First-principles data

BiSbS2Br2 (P-1) was studied in PET-OMAD-S+D3(BJ) (machine-learned potential), where its polycrystalline shear modulus in the Voigt-Reuss-Hill approximation equals 18.04 GPa, its isotropic Young's modulus in the Voigt–Reuss–Hill (VRH) scheme equals 46.20 GPa, its max. Γ phonon freq. (computed cell) equals 308.8 cm-1, its ΔH_mix relative to SbSBr (C2/m) and BiSBr (C2/m) equals -5.113 meV atom⁻¹ and its Poisson's ratio νH in the Hill approximation equals 0.281.
Within r2SCAN, YAc3Be4O10 (P1) is found to have a D_calc of 7.56 g/cc, an energy above the lowest-energy combination of other phases of 43 meV atom⁻¹ and an energy of cohesion of 6.56 eV atom⁻¹.
CsNaMoCl6 (P312) was studied in HSE06, where its maximum site-projected spin moment equals 1.527 μ_B.
Pd2Cu4Au5 (P-1) was studied in r2SCAN, where its D(EF) with spin-orbit interaction equals 0.29 per eV per atom.
YCuGa2 (Cmcm) was studied in r2SCAN, where its Y 4d contribution to N(EF) in states per eV per Y atom equals 0.72, its Cu 3d contribution to N(EF) in states per eV per Cu atom equals 0.12, its Ga 4s contribution to N(EF) in states per eV per Ga atom equals 0.025 and its Ga 4p contribution to N(EF) in states per eV per Ga atom equals 0.37.
Within r2SCAN, La4Cu2In5 (P2/m) is found to have a number of electrons in occupied 5d states per La atom of 2.2, a La 5d-band center vs. EF (occupied states) of -1.92 eV, a number of electrons in occupied 4f states per La atom of 0.2, a La 4f-band center vs. EF (occupied states) of -1.24 eV, a number of electrons in occupied 3d states per Cu atom of 9.7 and a Cu 3d-band center vs. EF (occupied states) of -3.20 eV.
Th2RuPt3Si4 (P-4m2) was studied in r2SCAN, where its avg. Bader vol. (Th) equals 20.7 Å^3, its avg. Bader vol. (Ru) equals 18.5 Å^3, its avg. Bader vol. (Pt) equals 23.0 Å^3 and its avg. Bader vol. (Si) equals 11.9 Å^3.
the cubic Na2S (110)/cubic KBr (110) interface was studied in r2SCAN+rVV10, where its W_sep equals 0.523 J/m^2, its shortest nearest-neighbor distance across the interface equals 3.04 Å and its interface dipole equals 0.676 eV.
cubic Ag (100)/trigonal Nd2O2Se (0001) was studied in r2SCAN+rVV10 with HSE06 band edges (remark: this method failed a lab check: a barrier's change between two metals on one substrate; 4f levels left out), where its Schottky barrier to the conduction band equals 1.53 eV and its Schottky barrier to the valence band equals 1.45 eV.
Within r2SCAN, La4AlSn3 (Pmm2) is found to have a D(EF) with spin-orbit interaction of 0.52 per eV per atom.
Ge2V2O7 (C2/c) (for T = 600 K) was studied in r2SCAN+U, where its phonon frequency at which cumulative κ_lat reaches 50% of the total equals 48 cm-1 and its phonon frequency at which cumulative κ_lat reaches 90% of the total equals 228 cm-1.
Substitutional Cu on the Mg site (Cu_Mg) in antifluorite magnesium germanide (Fm-3m) (in the growth limit that most favours this defect) was studied in r2SCAN with HSE06 band edges, where its formation energy in the 0 charge state with the Fermi level at the valence band maximum equals 1.12 eV and its formation energy in the -1 charge state with the Fermi level at the valence band maximum equals 1.14 eV.
Within r2SCAN, KLiZn3O4 (Cm) is found to have a magnetization M of 0.00 μB per atom.
Within PBEsol, a neutral Nb vacancy defect (Vac_Nb) (site 1 of 5) in Nb12Pd3In (Pmmm) (pure-element reservoirs, 32-atom supercell) is found to have a defect formation enthalpy ΔHf of 2.67 eV.
Within HSE06, C17H16F2O2 (P-1) is found to have a computed electronic band gap of 4.49 eV.
CuSe2Br (P21/c) (at 300 K) was studied in r2SCAN+rVV10, where its single-grain lattice thermal conductivity κl (a axis, 100 nm grain) equals 1.2 W/m·K, its κL ∥ b (within one 100 nm grain) equals 0.99 W/m·K and its lattice thermal conductivity along the c axis within a single 100 nm grain equals 0.50 W/m·K.